First-principles data

r²SCAN gives CaLaGa3O7 in Cmm2, orthorhombic a largest purely electronic Pockels coefficient rel of 0.11 pm/V.

r²SCAN predicts that GaTa(PO4)2(SO4) in Cc, monoclinic has a largest purely electronic Pockels coefficient rel of 1.07 pm/V.

r²SCAN gives tetragonal NH6PO4 a largest purely electronic Pockels coefficient rel of 0.54 pm/V.

r²SCAN gives CaWO4 in Cmc2_1, orthorhombic a largest purely electronic Pockels coefficient rel of 2.50 pm/V.